1:2 ordered perovskite Ba$_{3}$MgNb$_{2}$O$_{9}$, at 600 K
functional: DFT-r2SCAN
lattice thermal conductivity within one 100 nm grain (a): 2.5 W/(m K)
lattice thermal conductivity within one 100 nm grain (b): 2.5 W/(m K)
lattice thermal conductivity within one 100 nm grain (c): 2.2 W/(m K)

AuInS (#14), at 300 K
functional: DFT-r2SCAN
lattice thermal conductivity within one 100 nm grain (a): 5.1 W/(m K)
lattice thermal conductivity within one 100 nm grain (b): 4.8 W/(m K)
lattice thermal conductivity within one 100 nm grain (c): 2.1 W/(m K)

ZnIn$_{2}$SnO$_{6}$ (#146), at 300 K
functional: DFT-r2SCAN
lattice thermal conductivity within one 100 nm grain (a): 4.3 W/(m K)
lattice thermal conductivity within one 100 nm grain (b): 4.3 W/(m K)
lattice thermal conductivity within one 100 nm grain (c): 4.0 W/(m K)

9R-BaSiO$_{3}$, at 300 K
functional: DFT-r2SCAN
lattice thermal conductivity within one 100 nm grain (a): 2.7 W/(m K)
lattice thermal conductivity within one 100 nm grain (b): 2.7 W/(m K)
lattice thermal conductivity within one 100 nm grain (c): 4.2 W/(m K)

Ba3MnNb2O9 (P-3m1), at 300 K
functional: r2SCAN+U
lattice thermal conductivity within one 100 nm grain (a): 3.1 W/(m K)
lattice thermal conductivity within one 100 nm grain (b): 3.1 W/(m K)
lattice thermal conductivity within one 100 nm grain (c): 2.5 W/(m K)

Cu2BeSnSe4 (I-4), at 300 K
functional: DFT-r2SCAN
lattice thermal conductivity within one 100 nm grain (a): 3.0 W/(m K)
lattice thermal conductivity within one 100 nm grain (b): 3.0 W/(m K)
lattice thermal conductivity within one 100 nm grain (c): 2.6 W/(m K)

Ba2CoNbO6 (I4/mmm), at 300 K
functional: r2SCAN+U
lattice thermal conductivity within one 100 nm grain (a): 3.3 W/(m K)
lattice thermal conductivity within one 100 nm grain (b): 3.3 W/(m K)
lattice thermal conductivity within one 100 nm grain (c): 5.5 W/(m K)

RhAs$_{2}$ (#14), at 300 K
functional: DFT-r2SCAN
lattice thermal conductivity within one 100 nm grain (a): 14 W/(m K)
lattice thermal conductivity within one 100 nm grain (b): 16 W/(m K)
lattice thermal conductivity within one 100 nm grain (c): 15 W/(m K)

Mg$_{2}$AlTaN$_{4}$ (#31), at 600 K
functional: DFT-r2SCAN
lattice thermal conductivity within one 100 nm grain (a): 11 W/(m K)
lattice thermal conductivity within one 100 nm grain (b): 7.3 W/(m K)
lattice thermal conductivity within one 100 nm grain (c): 11 W/(m K)

AgCu$_{2}$SbS$_{4}$ (#121), at 300 K
functional: DFT-r2SCAN
lattice thermal conductivity within one 100 nm grain (a): 1.2 W/(m K)
lattice thermal conductivity within one 100 nm grain (b): 1.2 W/(m K)
lattice thermal conductivity within one 100 nm grain (c): 0.87 W/(m K)

Sr$_{2}$CaPtO$_{6}$ (#14), at 300 K
functional: DFT-r2SCAN
lattice thermal conductivity within one 100 nm grain (a): 1.8 W/(m K)
lattice thermal conductivity within one 100 nm grain (b): 1.8 W/(m K)
lattice thermal conductivity within one 100 nm grain (c): 2.0 W/(m K)

Gd$_{3}$ONSe$_{2}$ (#12), at 300 K
functional: DFT-r2SCAN
lattice thermal conductivity within one 100 nm grain (a): 2.2 W/(m K)
lattice thermal conductivity within one 100 nm grain (b): 4.2 W/(m K)
lattice thermal conductivity within one 100 nm grain (c): 1.8 W/(m K)

MnFe$_{3}$O$_{5}$ (#63), at 300 K
functional: r2SCAN+U
lattice thermal conductivity within one 100 nm grain (a): 6.0 W/(m K)
lattice thermal conductivity within one 100 nm grain (b): 3.3 W/(m K)
lattice thermal conductivity within one 100 nm grain (c): 3.0 W/(m K)

ordered inverse spinel Mn$_{2}$TiO$_{4}$, at 600 K
functional: r2SCAN+U
lattice thermal conductivity within one 100 nm grain (a): 2.7 W/(m K)
lattice thermal conductivity within one 100 nm grain (b): 2.7 W/(m K)
lattice thermal conductivity within one 100 nm grain (c): 2.8 W/(m K)

LaPtSbO$_{6}$ (#149), at 600 K
functional: DFT-r2SCAN
lattice thermal conductivity within one 100 nm grain (a): 3.8 W/(m K)
lattice thermal conductivity within one 100 nm grain (b): 3.8 W/(m K)
lattice thermal conductivity within one 100 nm grain (c): 2.4 W/(m K)

lanthanum orthoferrite (LaFeO$_{3}$), at 600 K
functional: r2SCAN+U
lattice thermal conductivity within one 100 nm grain (a): 2.0 W/(m K)
lattice thermal conductivity within one 100 nm grain (b): 2.2 W/(m K)
lattice thermal conductivity within one 100 nm grain (c): 2.3 W/(m K)

MgP (#136), at 600 K
functional: DFT-r2SCAN
lattice thermal conductivity within one 100 nm grain (a): 3.9 W/(m K)
lattice thermal conductivity within one 100 nm grain (b): 3.9 W/(m K)
lattice thermal conductivity within one 100 nm grain (c): 4.5 W/(m K)

BaCdP$_{2}$O$_{7}$ (#2), at 300 K
functional: DFT-r2SCAN
lattice thermal conductivity within one 100 nm grain (a): 1.3 W/(m K)
lattice thermal conductivity within one 100 nm grain (b): 0.86 W/(m K)
lattice thermal conductivity within one 100 nm grain (c): 0.96 W/(m K)

Ca$_{2}$TaWN$_{5}$ (#36), at 300 K
functional: DFT-r2SCAN
lattice thermal conductivity within one 100 nm grain (a): 6.9 W/(m K)
lattice thermal conductivity within one 100 nm grain (b): 1.4 W/(m K)
lattice thermal conductivity within one 100 nm grain (c): 1.6 W/(m K)

RbCr$_{3}$S$_{5}$ (#12), at 600 K
functional: DFT-r2SCAN
lattice thermal conductivity within one 100 nm grain (a): 1.1 W/(m K)
lattice thermal conductivity within one 100 nm grain (b): 4.4 W/(m K)
lattice thermal conductivity within one 100 nm grain (c): 1.7 W/(m K)

matlockite-type BaIF, at 600 K
functional: r2SCAN+rVV10
lattice thermal conductivity within one 100 nm grain (a): 1.1 W/(m K)
lattice thermal conductivity within one 100 nm grain (b): 1.1 W/(m K)
lattice thermal conductivity within one 100 nm grain (c): 0.64 W/(m K)

Ca$_{2}$Mg$_{2}$CuP$_{3}$ (#194), at 300 K
functional: DFT-r2SCAN
lattice thermal conductivity within one 100 nm grain (a): 4.6 W/(m K)
lattice thermal conductivity within one 100 nm grain (b): 4.6 W/(m K)
lattice thermal conductivity within one 100 nm grain (c): 2.4 W/(m K)

Ca$_{5}$Si$_{2}$N$_{6}$ (#15), at 600 K
functional: DFT-r2SCAN
lattice thermal conductivity within one 100 nm grain (a): 1.7 W/(m K)
lattice thermal conductivity within one 100 nm grain (b): 1.4 W/(m K)
lattice thermal conductivity within one 100 nm grain (c): 1.6 W/(m K)

BaYAgSe3 (Cmcm), at 300 K
functional: r2SCAN+rVV10
lattice thermal conductivity within one 100 nm grain (a): 2.0 W/(m K)
lattice thermal conductivity within one 100 nm grain (b): 0.85 W/(m K)
lattice thermal conductivity within one 100 nm grain (c): 1.3 W/(m K)

SnVO$_{4}$ (#65), at 300 K
functional: r2SCAN+U
lattice thermal conductivity within one 100 nm grain (a): 14 W/(m K)
lattice thermal conductivity within one 100 nm grain (b): 9.6 W/(m K)
lattice thermal conductivity within one 100 nm grain (c): 19 W/(m K)

Rb$_{2}$NaP (#194), at 300 K
functional: r2SCAN+rVV10
lattice thermal conductivity within one 100 nm grain (a): 0.88 W/(m K)
lattice thermal conductivity within one 100 nm grain (b): 0.88 W/(m K)
lattice thermal conductivity within one 100 nm grain (c): 0.86 W/(m K)

InAlS$_{3}$ (#36), at 300 K
functional: r2SCAN+rVV10
lattice thermal conductivity within one 100 nm grain (a): 4.8 W/(m K)
lattice thermal conductivity within one 100 nm grain (b): 0.56 W/(m K)
lattice thermal conductivity within one 100 nm grain (c): 3.4 W/(m K)

La$_{2}$O$_{2}$(SO$_{4}$) (#15), at 300 K
functional: DFT-r2SCAN
lattice thermal conductivity within one 100 nm grain (a): 1.8 W/(m K)
lattice thermal conductivity within one 100 nm grain (b): 3.2 W/(m K)
lattice thermal conductivity within one 100 nm grain (c): 3.3 W/(m K)

ZrSnO$_{4}$ (#119), at 600 K
functional: DFT-r2SCAN
lattice thermal conductivity within one 100 nm grain (a): 8.3 W/(m K)
lattice thermal conductivity within one 100 nm grain (b): 8.3 W/(m K)
lattice thermal conductivity within one 100 nm grain (c): 4.1 W/(m K)

SrCaMgAs$_{2}$ (#36), at 600 K
functional: r2SCAN+rVV10
lattice thermal conductivity within one 100 nm grain (a): 1.5 W/(m K)
lattice thermal conductivity within one 100 nm grain (b): 0.96 W/(m K)
lattice thermal conductivity within one 100 nm grain (c): 1.1 W/(m K)

SrCaMgBi$_{2}$ (#36), at 300 K
functional: r2SCAN+rVV10
lattice thermal conductivity within one 100 nm grain (a): 1.5 W/(m K)
lattice thermal conductivity within one 100 nm grain (b): 0.91 W/(m K)
lattice thermal conductivity within one 100 nm grain (c): 0.80 W/(m K)

VSb(PO$_{4}$)$_{2}$ (#11), at 300 K
functional: r2SCAN+U
lattice thermal conductivity within one 100 nm grain (a): 2.3 W/(m K)
lattice thermal conductivity within one 100 nm grain (b): 2.9 W/(m K)
lattice thermal conductivity within one 100 nm grain (c): 2.8 W/(m K)